GeNi4Pd2Pt2Si3 (Pm, #6) by r²SCAN -> volume of the unit cell (12 atoms) 154.2 Å³
SrB6 (strontium boride) (Pm-3m, #221) by PET-OMat-S (machine-learned potential) -> cell volume V 73.83 Å³, number of atoms in the cell 7
BCrO4 (I-4, #82) by PBEsol -> unit cell volume (Z = 2) 152.2 Å³
CuFeScZr (F-43m, #216) by r²SCAN -> volume of the unit cell (Z = 4) 265.6 Å³, volume per atom 16.60 Å³
C-type VP3O9 (Cc) by r2SCAN+U -> unit cell volume 1916 Å³, number of formula units Z 12
BiGaNi2Ti2 (I-42d, #122) by HSE06 -> conventional cell volume 396.1 Å³, number of atoms in the cell 24
AlAsIn2P2 (Cm, #8) by r²SCAN -> unit cell volume (12 atoms) 295.8 Å³
Rh2CoRu5Ni4 (Cm) by r²SCAN -> unit cell volume (24 atoms) 300.6 Å³
La3Al15Ti5O37 (Cc) by PBEsol -> volume of the unit cell (Z = 4) 2488 Å³, volume per atom 10.37 Å³
TaPd2Cu (Pmmn) by r²SCAN -> cell volume V 116.3 Å³, number of atoms in the cell 8
Mn3O4 (manganomanganic oxide) (Fd-3m, #227) by CHGNet 0.3.0 (machine-learned potential) -> volume of the unit cell 660.3 Å³, number of atoms in the cell 56
Ga3Ru4Zr (P4/mmm, #123) by TM -> unit cell volume 114.7 Å³, number of formula units Z 1, volume per atom 14.34 Å³
Ga4Mo2Zr (I4/mmm, #139) by r²SCAN -> volume of the conventional unit cell 225.2 Å³, number of atoms in the cell 14
AsGa3InSb3 (Amm2, #38) by PBEsol -> unit cell volume (16 atoms) 457.3 Å³, volume per atom 28.58 Å³
AsP5 (Cm) by r2SCAN+D3(BJ) -> volume of the conventional unit cell (12 atoms) 244.2 Å³, volume per atom 20.35 Å³
AlMn2S8V3 (R-3m, #166) by r2SCAN+rVV10 -> unit cell volume (hexagonal axes) 774.9 Å³, number of formula units Z 3